Computed values

Compound & Space group & Theory & Remark & Result \\
\hline
Sr₃Ga₄Ge₂ & C2/m, No. 12 & r²SCAN & - & cell volume V 451.1 Å³; number of formula units Z 2 \\
KLaSi₂O₆ & Fm-3m, No. 225 & r2SCAN+D3(BJ) & - & cell volume V 388.5 Å³; number of formula units Z 4 \\
MnPdAl₂ & P4/mmm, No. 123 & MACE-MPA-0 (machine-learned potential) & doubtful: it relaxed to a cell whose proportions differ from the given one's by over 8% & cell volume V (4 atoms) 54.03 Å³ \\
In₇AlP₂As₆ & Pm, No. 6 & PBE+D3 & - & cell volume V 437.3 Å³; number of formula units Z 1 \\
SnSi₃S₈ & C2, No. 5 & revPBE & - & cell volume V 630.1 Å³; number of formula units Z 2 \\
β-sodium disulfide & - & GGA-PBE & - & cell volume V (8 atoms) 183.1 Å³ \\
Sr₃CaAg₈ & C2, No. 5 & r²SCAN & - & cell volume V 598.6 Å³; number of formula units Z 2 \\
LaYSiO₄(CN₂) & P2₁/c, No. 14 & r²SCAN & - & cell volume V (40 atoms) 507.6 Å³; volume per atom 12.69 Å³ \\
D0a NbNi₃ & - & vdW-DF-cx & - & cell volume V (Z = 2) 96.00 Å³ \\
molybdenum monocarbide & Cmcm, No. 63 & GGA-PBEsol & - & cell volume V 86.52 Å³; number of atoms in the cell 8 \\
InGeTe₃ & R-3, No. 148 & r2SCAN+rVV10 & - & cell volume V (hexagonal axes, Z = 6) 954.3 Å³ \\
Dy₂RePt₃Si₄ & P-4m2, No. 115 & r²SCAN & - & cell volume V (Z = 1) 171.8 Å³ \\
TlTi₆S₈ & P-3, No. 147 & r²SCAN & - & cell volume V 267.6 Å³; number of atoms in the cell 15 \\
KLaNiN₂ & P2/m, No. 10 & r²SCAN & - & cell volume V 790.4 Å³; number of atoms in the cell 40; volume per atom 19.76 Å³ \\
Au₆Zn₅ & Immm, No. 71 & r²SCAN & - & cell volume V (22 atoms) 358.8 Å³ \\
Y₄Co₁₈NiOs & Imm2, No. 44 & r²SCAN & - & cell volume V (Z = 2) 673.9 Å³; volume per atom 14.04 Å³ \\